DFT results

hexagonal InNiTh (P$\bar{6}$2m)
functional: r²SCAN
V$_{zz}$(Th): -17.1 ×10²¹ V/m²
(V$_{xx}$ − V$_{yy}$)/V$_{zz}$ at the Th site: 0.90
modulus of the thorium nuclear quadrupole coupling e²Qq/h: 1288 MHz
maximum thorium nuclear quadrupole resonance (NQR) frequency: 347 MHz
V$_{zz}$(In): 5.94 ×10²¹ V/m²
(V$_{xx}$ − V$_{yy}$)/V$_{zz}$ at the In site: 0.48

orthorhombic IrLa$_{3}$Sb (Pnma)
functional: r²SCAN+rVV10
V$_{zz}$(Sb): 3.94 ×10²¹ V/m²
(V$_{xx}$ − V$_{yy}$)/V$_{zz}$ at the Sb site: 0.29
modulus of the antimony nuclear quadrupole coupling e²Qq/h: 51.7 MHz
maximum antimony nuclear quadrupole resonance (NQR) frequency: 15.3 MHz

Li2TaNbSe4 (P-6m2)
functional: r²SCAN
V$_{zz}$(Li): -0.046 ×10²¹ V/m²
(V$_{xx}$ − V$_{yy}$)/V$_{zz}$ at the Li site: 0.00
modulus of the lithium nuclear quadrupole coupling e²Qq/h: 0.044 MHz
maximum lithium nuclear quadrupole resonance (NQR) frequency: 0.022 MHz
V$_{zz}$(Ta): -7.98 ×10²¹ V/m²
(V$_{xx}$ − V$_{yy}$)/V$_{zz}$ at the Ta site: 0.00

CaFe2In3 (Cmcm)
functional: r²SCAN
V$_{zz}$(Ca): -3.12 ×10²¹ V/m²
(V$_{xx}$ − V$_{yy}$)/V$_{zz}$ at the Ca site: 0.28
modulus of the calcium nuclear quadrupole coupling e²Qq/h: 3.08 MHz
maximum calcium nuclear quadrupole resonance (NQR) frequency: 0.654 MHz
V$_{zz}$(Fe): -5.51 ×10²¹ V/m²
(V$_{xx}$ − V$_{yy}$)/V$_{zz}$ at the Fe site: 0.05

orthorhombic La$_{2}$NiS$_{5}$Sc (Cmc2$_{1}$)
functional: r²SCAN
V$_{zz}$(Ni): 15.0 ×10²¹ V/m²
(V$_{xx}$ − V$_{yy}$)/V$_{zz}$ at the Ni site: 0.31
modulus of the nickel nuclear quadrupole coupling e²Qq/h: 58.9 MHz
maximum nickel nuclear quadrupole resonance (NQR) frequency: 29.9 MHz
V$_{zz}$(Sc): -2.54 ×10²¹ V/m²
(V$_{xx}$ − V$_{yy}$)/V$_{zz}$ at the Sc site: 0.74

ZrAg2Zn3 (P4/mmm)
functional: r²SCAN
V$_{zz}$(Zr): 3.71 ×10²¹ V/m²
(V$_{xx}$ − V$_{yy}$)/V$_{zz}$ at the Zr site: 0.00
modulus of the zirconium nuclear quadrupole coupling e²Qq/h: 15.8 MHz
maximum zirconium nuclear quadrupole resonance (NQR) frequency: 4.73 MHz
V$_{zz}$(Ag): -0.49 ×10²¹ V/m²
(V$_{xx}$ − V$_{yy}$)/V$_{zz}$ at the Ag site: 0.00

trigonal Cl$_{6}$Ga$_{2}$Hf (P$\bar{3}$1m)
functional: r²SCAN+rVV10
V$_{zz}$(Ga): 1.23 ×10²¹ V/m²
(V$_{xx}$ − V$_{yy}$)/V$_{zz}$ at the Ga site: 0.00
modulus of the gallium nuclear quadrupole coupling e²Qq/h: 5.08 MHz
maximum gallium nuclear quadrupole resonance (NQR) frequency: 2.54 MHz
V$_{zz}$(Hf): 2.58 ×10²¹ V/m²
(V$_{xx}$ − V$_{yy}$)/V$_{zz}$ at the Hf site: 0.00

orthorhombic AgPPtS$_{2}$ (Cmc2$_{1}$)
functional: r²SCAN
V$_{zz}$(Ag): -10.1 ×10²¹ V/m²
(V$_{xx}$ − V$_{yy}$)/V$_{zz}$ at the Ag site: 0.79
V$_{zz}$(P): 5.06 ×10²¹ V/m²
(V$_{xx}$ − V$_{yy}$)/V$_{zz}$ at the P site: 0.02

orthorhombic MnP$_{2}$V (Pmc2$_{1}$)
functional: r²SCAN
V$_{zz}$(V): -2.95 ×10²¹ V/m²
(V$_{xx}$ − V$_{yy}$)/V$_{zz}$ at the V site: 0.29
modulus of the vanadium nuclear quadrupole coupling e²Qq/h: 3.71 MHz
maximum vanadium nuclear quadrupole resonance (NQR) frequency: 0.788 MHz
V$_{zz}$(Mn): -2.98 ×10²¹ V/m²
(V$_{xx}$ − V$_{yy}$)/V$_{zz}$ at the Mn site: 0.50

tetragonal Ga$_{2}$IrRhY (I$\bar{4}$m2)
functional: r²SCAN
V$_{zz}$(Y): -8.03 ×10²¹ V/m²
(V$_{xx}$ − V$_{yy}$)/V$_{zz}$ at the Y site: 0.00
V$_{zz}$(Rh): 4.35 ×10²¹ V/m²
(V$_{xx}$ − V$_{yy}$)/V$_{zz}$ at the Rh site: 0.00
V$_{zz}$(Ga): -2.70 ×10²¹ V/m²
(V$_{xx}$ − V$_{yy}$)/V$_{zz}$ at the Ga site: 0.55

tetragonal Gd$_{2}$Mo$_{2}$O$_{7}$ (I4$_{1}$/a)
functional: r²SCAN+U
V$_{zz}$(Gd): -21.6 ×10²¹ V/m²
(V$_{xx}$ − V$_{yy}$)/V$_{zz}$ at the Gd site: 0.62
modulus of the gadolinium nuclear quadrupole coupling e²Qq/h: 664 MHz
maximum gadolinium nuclear quadrupole resonance (NQR) frequency: 353 MHz
V$_{zz}$(Mo): 11.4 ×10²¹ V/m²
(V$_{xx}$ − V$_{yy}$)/V$_{zz}$ at the Mo site: 0.62

hexagonal B$_{2}$CaPd$_{8}$Y (P6/mmm)
functional: r²SCAN
V$_{zz}$(Ca): 2.16 ×10²¹ V/m²
(V$_{xx}$ − V$_{yy}$)/V$_{zz}$ at the Ca site: 0.00
modulus of the calcium nuclear quadrupole coupling e²Qq/h: 2.13 MHz
maximum calcium nuclear quadrupole resonance (NQR) frequency: 0.456 MHz
V$_{zz}$(Y): 8.11 ×10²¹ V/m²
(V$_{xx}$ − V$_{yy}$)/V$_{zz}$ at the Y site: 0.00